Simulation summary

[r2SCAN with independent particles and optB86b-vdW's gap, where absorption reaches 1 per μm] orthorhombic SnPH2I (space group #71) (remark: by direct transitions alone, 0.61 eV above the indirect gap): absorption onset (α = 1 μm⁻¹) = 1.33 eV
[r2SCAN+rVV10 with independent particles and HSE06's gap, where absorption reaches 1 per μm] wurtzite-derived Mg2SbN3 (space group #36), gap: HSE06, wavelength: 589, thickness: 500 (remark: by direct transitions alone, 0.24 eV above the indirect gap): absorption onset (α = 1 μm⁻¹) = 2.23 eV
[r2SCAN with independent particles and HSE06's gap, where absorption reaches 1 per μm] Na3Hg6Sn4F23 (space group P1) (remark: by direct transitions alone, 0.19 eV above the indirect gap): absorption onset (α = 1 μm⁻¹) = 3.27 eV
[r2SCAN+rVV10 with independent particles and HSE06's gap, where absorption reaches 1 per μm] triclinic (BrCl)2(BrF3) (space group #1) (remark: by direct transitions alone, 0.08 eV above the indirect gap): absorption onset (α = 1 μm⁻¹) = 3.20 eV
[r2SCAN with independent particles and HSE06's gap, where absorption reaches 1 per μm] orthorhombic TiSb2O5 (space group #60): absorption onset (α = 1 μm⁻¹) = 2.04 eV
[r2SCAN with independent particles and HSE06's gap, where absorption reaches 1 per μm] orthorhombic CsP5 (space group #44) (remark: by direct transitions alone, 0.33 eV above the indirect gap): absorption onset (α = 1 μm⁻¹) = 2.88 eV
[r2SCAN+rVV10 with independent particles and r2SCAN+rVV10's gap, where absorption reaches 1 per μm] rhombohedral LiVO3 (space group #161), gap: own, wavelength: 589, thickness: 500 (remark: by direct transitions alone, 0.28 eV above the indirect gap): absorption onset (α = 1 μm⁻¹) = 2.98 eV
[r2SCAN with independent particles and HSE06's gap, where absorption reaches 1 per μm] Sn3O4 (space group P21/c) (remark: by direct transitions alone, 0.38 eV above the indirect gap): absorption onset (α = 1 μm⁻¹) = 3.07 eV
[r2SCAN+rVV10 with independent particles and HSE06's gap, where absorption reaches 1 per μm] Sc2MoO6 (space group P312): absorption onset (α = 1 μm⁻¹) = 3.52 eV
[r2SCAN with independent particles and HSE06's gap, where absorption reaches 1 per μm] rhombohedral AsPSe3 (space group #146), gap: HSE06, wavelength: 589, thickness: 50 (remark: by direct transitions alone, 0.10 eV above the indirect gap): absorption onset (α = 1 μm⁻¹) = 1.51 eV
[r2SCAN with independent particles and HSE06's gap, where absorption reaches 1 per μm] NaGa5Ti2O12 (space group Pbam): absorption onset (α = 1 μm⁻¹) = 4.67 eV
[r2SCAN with independent particles and HSE06's gap, where absorption reaches 1 per μm] monoclinic BiAlO3 (space group #8), gap: HSE06, wavelength: 589, thickness: 500 (remark: by direct transitions alone, 0.51 eV above the indirect gap): absorption onset (α = 1 μm⁻¹) = 3.69 eV